DFT results

Ga5Fe2Sc4 [P2/m] by r2SCAN → states at the Fermi level per eV per atom of its element (Sc 3d) 0.71, states at the Fermi level per eV per atom of its element (Fe 3d) 0.80, states at the Fermi level per eV per atom of its element (Ga 4s) 0.030, states at the Fermi level per eV per atom of its element (Ga 4p) 0.40
Ga4InAs2Sb3 [Imm2], (001) in-plane biaxial strain of +2%, no out-of-plane cell relaxation by MACE-MPA-0+D3(BJ) (machine-learned potential) → lowest optical phonon at the zone centre (negative if imaginary) 44.13 cm⁻¹